First-principles data

When Ni9IrGe2 (P4/mmm) is calculated with r²SCAN, the energy width ΔE of the hyperbolic window is 0.00 eV and the mean interband ε″ (800–2500 nm) is 60. We ran r²SCAN+rVV10 on Cu2(SeH)Se (C2/m, No. 12) and found that its energy width ΔE of the hyperbolic window is 0.00 eV and its mean interband ε″ (800–2500 nm) is 14. When FeNi2Ir (P4/mmm, No. 123) is calculated with r²SCAN, the energy width ΔE of the hyperbolic window is 0.00 eV and the mean interband ε″ (800–2500 nm) is 44. When IrAg2Zn5 (I4/mmm, No. 139) is calculated with r²SCAN, the energy width ΔE of the hyperbolic window is 0.00 eV and the mean interband ε″ (800–2500 nm) is 35. When TiAg3Zn12 (P4/mmm) is calculated with r²SCAN, the energy width ΔE of the hyperbolic window is 0.00 eV and the mean interband ε″ (800–2500 nm) is 67. We ran r²SCAN on BaCa3Zn4 (P4/mmm) and found that its energy width ΔE of the hyperbolic window is 0.00 eV and its mean interband ε″ (800–2500 nm) is 29. When Ca2PtCuAl4 (Amm2, No. 38) is calculated with r²SCAN, the energy width ΔE of the hyperbolic window is 0.00 eV and the mean interband ε″ (800–2500 nm) is 29. When Sr2CuZn7 (P-4m2, No. 115) is calculated with r²SCAN, the energy width ΔE of the hyperbolic window is 0.00 eV and the mean interband ε″ (800–2500 nm) is 37. When BaLaPtTe3 (Cmcm) is calculated with r²SCAN+rVV10, the energy width ΔE of the hyperbolic window is 0.00 eV and the mean interband ε″ (800–2500 nm) is 6.5. When ordered Hf0.25Zr0.75Pd (Pm, No. 6) is calculated with r²SCAN, the energy width ΔE of the hyperbolic window is 0.00 eV and the mean interband ε″ (800–2500 nm) is 39. We ran r²SCAN on Y4AlSe2S (P2/m, No. 10) and found that its energy width ΔE of the hyperbolic window is 0.00 eV and its mean interband ε″ (800–2500 nm) is 18. We ran r²SCAN on CaCu2Si (Cmcm) and found that its energy width ΔE of the hyperbolic window is 0.00 eV and its mean interband ε″ (800–2500 nm) is 23. We ran r²SCAN on Ni7Ge8 (P2/m) and found that its energy width ΔE of the hyperbolic window is 0.00 eV and its mean interband ε″ (800–2500 nm) is 39. When Sr3Cu2Ga7 (R-3m, No. 166) is calculated with r²SCAN, the energy width ΔE of the hyperbolic window is 0.00 eV and the mean interband ε″ (800–2500 nm) is 45. We ran r²SCAN on CaY2Pd (P4/mmm, No. 123) and found that its energy width ΔE of the hyperbolic window is 0.00 eV and its mean interband ε″ (800–2500 nm) is 25. We ran r²SCAN on Ta4RhPt3 (C2/m, No. 12) and found that its energy width ΔE of the hyperbolic window is 0.00 eV and its mean interband ε″ (800–2500 nm) is 21. We ran r²SCAN on CuAuZn4 (C2/m, No. 12) and found that its energy width ΔE of the hyperbolic window is 0.00 eV and its mean interband ε″ (800–2500 nm) is 34. When Cr4ZnGeC2 (P-6m2, No. 187) is calculated with r²SCAN, the energy width ΔE of the hyperbolic window is 0.00 eV and the mean interband ε″ (800–2500 nm) is 36. We ran r²SCAN on VMnNi6 (P4/mmm, No. 123) and found that its energy width ΔE of the hyperbolic window is 0.00 eV and its mean interband ε″ (800–2500 nm) is 63. When Mg2Cu3Ge2 (C2/m) is calculated with r²SCAN, the energy width ΔE of the hyperbolic window is 0.00 eV and the mean interband ε″ (800–2500 nm) is 35. We ran r²SCAN on YIrH3 (Cmcm) and found that its energy width ΔE of the hyperbolic window is 2.04 eV and its mean interband ε″ (800–2500 nm) is 1.8. We ran r²SCAN on Sr3Al5 (P63/mmc) and found that its energy width ΔE of the hyperbolic window is 0.00 eV and its mean interband ε″ (800–2500 nm) is 31. We ran r²SCAN on Y3Mg4Au4 (Immm, No. 71) and found that its energy width ΔE of the hyperbolic window is 0.00 eV and its mean interband ε″ (800–2500 nm) is 39. When UAl2Si (P4/mmm, No. 123) is calculated with r²SCAN, the energy width ΔE of the hyperbolic window is 0.00 eV and the mean interband ε″ (800–2500 nm) is 36.